Simulation summary

DFT (r2SCAN) gives ZrAgZn10 (space group Pmmm) a calculated band gap of 0.00 eV.
DD-r2SCANH predicts that ordered Rb₀.₅Li₀.₅Br (space group Immm) (uniaxial [100] strain of -1.5%) has a calculated band gap of 7.33 eV.